{"formula": "monoclinic RuMo₃Nb₆", "sg": "P2₁/m", "xc": "r²SCAN+rVV10", "bulk modulus [GPa]": 224}
{"formula": "cubic Pb₃Y", "sg": "Pm3̄m", "xc": "r²SCAN", "bulk modulus [GPa]": 55}
{"formula": "tetragonal HgBeS₂", "sg": "I4̄2d", "xc": "PET-MAD-S 1.6+D3(BJ) (machine-learned potential)", "bulk modulus [GPa]": 78}
{"formula": "monoclinic Bi₂La₄PTe", "sg": "P2/m", "xc": "r²SCAN+rVV10", "bulk modulus [GPa]": 61}
{"formula": "orthorhombic AlMnF₅", "sg": "Cmcm", "xc": "r²SCAN+U", "bulk modulus [GPa]": 96}
{"formula": "tetragonal AlAgNiTi₃", "sg": "I4/mmm", "xc": "EAM (force field)", "bulk modulus [GPa]": 98}
{"formula": "triclinic Bi₂CsBr₇", "sg": "P1̄", "xc": "r²SCAN+rVV10", "bulk modulus [GPa]": 16}
{"formula": "monoclinic Mo₂NbTa₆", "sg": "C2/m", "xc": "r²SCAN", "bulk modulus [GPa]": 211}
{"formula": "tetragonal C₁₆H₆O₁₀Ti₂", "sg": "I4₁22", "xc": "r²SCAN+rVV10", "bulk modulus [GPa]": 40}
{"formula": "trigonal VTaC", "sg": "P3m1", "xc": "r²SCAN+rVV10", "bulk modulus [GPa]": 255}
{"formula": "trigonal Al₃La₆S₁₄", "sg": "P3", "xc": "r²SCAN", "bulk modulus [GPa]": 62}
{"formula": "orthorhombic GaAl₃IrCo₃", "sg": "Pmmm", "xc": "PET-OMat-S (machine-learned potential)", "bulk modulus [GPa]": 184}
{"formula": "CrFe2Pt", "sg": "P4/mmm", "xc": "r²SCAN", "bulk modulus [GPa]": 176}
{"formula": "BaMo2O6", "sg": "Fm-3m", "xc": "r²SCAN+rVV10", "bulk modulus [GPa]": 220}
{"formula": "trigonal CsSbTeO₆", "sg": "P312", "xc": "GGA-PBEsol", "bulk modulus [GPa]": 52}
{"formula": "cubic ordered Ta₀.₅Nb₀.₅Fe₂", "sg": "F4̄3m", "xc": "r²SCAN", "bulk modulus [GPa]": 189}